[DFT-r2SCAN] SrZrSi2O7 in #5: unit-cell volume = 284.1 Å³, number of formula units Z = 2
[PET-MAD-S 1.6+D3(BJ) (machine-learned potential)] PoSe2 in #2: unit-cell volume = 87.74 Å³, number of atoms in the cell = 3
[r²SCAN+rVV10] KLaS2 in #166: unit-cell volume (hexagonal axes, Z = 3) = 344.2 Å³
[PET-OMAD-S (machine-learned potential)] hcp Mg in #194: unit-cell volume = 44.83 Å³, number of atoms in the cell = 2
[DFT-PBE] B7O9F3 in #146: unit-cell volume (hexagonal axes, 57 atoms) = 1575 Å³
[r²SCAN+U] DyCrWO6 in Pna21: unit-cell volume = 411.1 Å³, number of formula units Z = 4, volume per atom = 11.42 Å³
[OFR2] TaSi in Cmcm: unit-cell volume (Z = 4) = 120.2 Å³
[DFT-PBEsol] InAl2 in #12: unit-cell volume = 116.5 Å³, number of atoms in the cell = 6, volume per atom = 19.42 Å³
[optB88-vdW] Zr8Fe3Ni in P422: unit-cell volume = 222.7 Å³, number of atoms in the cell = 12, volume per atom = 18.56 Å³
[DFT-PBE] LaCrGe3 in #194: unit-cell volume (Z = 2) = 192.4 Å³
[DFT-r2SCAN] Ti4SbN4 in #139: unit-cell volume = 216.4 Å³, number of atoms in the cell = 18, volume per atom = 12.02 Å³
[DFT-PBEsol] chalcopyrite MgSiP2: unit-cell volume (16 atoms) = 331.4 Å³
[PET-OMat-S (machine-learned potential)] Ga3B4P7 in #160: unit-cell volume (hexagonal axes) = 644.9 Å³, number of formula units Z = 3
[PET-OMAD-S (machine-learned potential)] SrAg4Au in #187: unit-cell volume (Z = 1) = 124.4 Å³, volume per atom = 20.73 Å³
[DFT-PBE] WO3 in #167: unit-cell volume (hexagonal axes) = 337.1 Å³, number of formula units Z = 6
[DFT-PBE] ScRh5 in #191: unit-cell volume (Z = 1) = 98.51 Å³, volume per atom = 16.42 Å³
[r²SCAN+rVV10] C36H38N4O2 in C2: unit-cell volume (160 atoms) = 1429 Å³
[DFT-PBEsol] PbCuSbTe3 in #11: unit-cell volume = 347.8 Å³, number of atoms in the cell = 12
[vdW-DF-cx] L21 Ru2MnSi: unit-cell volume = 201.4 Å³, number of atoms in the cell = 16
[DFT-PBEsol] MoNi4 in I4/m: unit-cell volume = 112.2 Å³, number of atoms in the cell = 10
[DFT-PBEsol] Mo2GeSi in #225: unit-cell volume = 228.4 Å³, number of formula units Z = 4
[HISS] TiAlMoNi in #35: unit-cell volume (24 atoms) = 332.7 Å³, volume per atom = 13.86 Å³
[DFT-r2SCAN] LiTaAs2O6 in #5: unit-cell volume = 275.4 Å³, number of formula units Z = 2
[DFT-PBEsol] NiFe in #221: unit-cell volume = 22.28 Å³, number of atoms in the cell = 2, volume per atom = 11.14 Å³